r2SCAN+rVV10 with HSE06 band edges run on InSbS (C2/m), F on S's site, in the growth that favours it most (remark: further charges may be stable) finished: midgap formation energy = 1.15 eV
DFT (r2SCAN) run on orthorhombic sodium carbide (Na2C2) (Immm, #71) finished: energy spacing of the two uppermost valence bands = 0.88 eV
r2SCAN+rVV10 run on W(110)/ε-TaN-structured TaN(10−11) finished: work of separation = 4.20 J m-2, work of adhesion (capped at twice the metal surface energy) = 4.20 J m-2, equilibrium contact angle = 85.8 degrees, film–substrate separation = 1.48 Å
DFT (r2SCAN) run on K2H2P2O6·2H2O (P21/c) finished: second-order elastic constant C11 = 47.3 GPa, second-order elastic constant C12 = 17.5 GPa, second-order elastic constant C13 = 19.0 GPa, second-order elastic constant C22 = 53.8 GPa, second-order elastic constant C23 = 27.5 GPa, second-order elastic constant C33 = 42.7 GPa
DFT (r2SCAN) run on tetragonal CuRuYSi2 (I-4m2, #119) finished: average QTAIM atomic volume of Y = 14.7 Å3, average QTAIM atomic volume of Ru = 19.8 Å3, average QTAIM atomic volume of Cu = 13.4 Å3, average QTAIM atomic volume of Si = 15.9 Å3
r2SCAN+rVV10 run on monoclinic NbZrSr2Rb4O7N (Pc, #7) finished: K_0 = 72 GPa
DFT (r2SCAN) run on LiCaIrH6 (F-43m) finished: NN Ir–H separation = 1.66 Å, NN Ca–H separation = 2.48 Å, NN Li–H separation = 2.48 Å
HSE06 + spin-orbit coupling run on Ba4SbPO (I4mm) finished: intrinsic thermopower at 600 K with a scattering rate proportional to the density of states = -394 uV/K, intrinsic thermopower at 900 K with a scattering rate proportional to the density of states = -342 uV/K
HSE06 + spin-orbit coupling run on rhombohedral ordered CdTe0.75Se0.25 (R3m, #160) finished: S_a (undoped, 600 K) = -350 uV/K, S_a (undoped, 900 K) = -272 uV/K, undoped c-axis Seebeck coefficient at 600 K = -814 uV/K, undoped c-axis Seebeck coefficient at 900 K = -547 uV/K
DFT (r2SCAN) run on Cu2S (P43212), self-trapped hole (remark: no self-trapped carrier was found) finished: polaron binding energy = 0.00 eV
r2SCAN with HSE06 band edges run on magnesium scandium selenide spinel, Co at the Mg position finished: unpaired electron number in the q = 0 state = 3, unpaired electron number in the q = -1 state = 2
r2SCAN+rVV10 run on orthorhombic LaRbTeBr2 (Cmcm, #63) finished: average volume per atom = 39.4 Å3/atom
r2SCAN+rVV10 run on monoclinic ordered La2BiSb0.5As0.5 (P2/m, #10) finished: second-order elastic constant C46 = 18.4 GPa
DFT (r2SCAN) run on Sc3MgIr4 (R-3m) finished: perceptual lightness L* = 79, a* value = 0.00, CIE b* = 19, colour coordinate C* (CIELAB) = 19
r2SCAN+rVV10 shifted to the HSE06 gap run on trigonal PuAgKCl6 (P-31c, #163) finished: calculated blueshift of the absorption onset from the bandgap = 0.00 eV, direct absorption onset at α = 10 μm⁻¹ = 4.05 eV, direct-transition absorption coefficient α(589 nm) = 6.7 per μm, ideal solar conversion efficiency of a 0.5 micron thick PV cell without phonon-assisted absorption = 19.3 %
DFT (r2SCAN) run on Fe2RuAl2Si3 (P-1) finished: formation energy = -0.39 eV atom⁻¹
DFT (r2SCAN) run on Ba2MgSbO6 (Fm-3m) finished: on-site magnetic moment m_O = 0.16 Bohr magnetons
DFT (r2SCAN) run on trigonal NaLaSeSO8 (P3m1, #156) finished: D_calc = 3.677 g/cm³, mean nearest-neighbor separation = 1.705 Å, length of lattice vector a = 5.335 Å
hybrid DFT (HSE06) run on Cu2CdSnTe0.4S3.6 (I-42m, #121), disordered solid solution finished: calculated band gap E_g = 1.00 eV
DFT (r2SCAN) run on Ba5Cu2 (C2/c) finished: Ba 5d projected DOS at the Fermi level (states/eV per Ba atom) = 1.07, Cu 3d projected DOS at the Fermi level (states/eV per Cu atom) = 0.040
DFT (r2SCAN) run on hexagonal Zn6PtIr2 (P6/mmm, #191) finished: shortest Zn–Zn distance = 2.36 Å, shortest Ir–Ir distance = 2.75 Å, shortest Pt–Pt distance = 2.75 Å
DFT (r2SCAN) run on hexagonal SnCuGd3S7 (P6_3, #173) finished: magnetization M = 0.58 μB/atom
DFT (r2SCAN) run on hexagonal TiYB4 (P6/mmm, #191) finished: D_calc = 4.90 g/cm³, decomposition energy (negative if stable) = 28 meV per atom, atomization energy per atom = 6.44 eV atom⁻¹, total density of states (TDOS) at E_F = 0.24 per eV per atom
HSE06 + spin-orbit coupling run on monoclinic Ta2BaN4 (Cc, #9), valence-band holes finished: thermoelectric power at 300 K and a carrier density of 1e+18 cm⁻³ = 661 uV/K, thermoelectric power at 300 K and a carrier density of 1e+19 cm⁻³ = 463 uV/K, thermoelectric power at 300 K and a carrier density of 1e+20 cm⁻³ = 268 uV/K, thermoelectric power at 300 K and a carrier density of 1e+21 cm⁻³ = 95 uV/K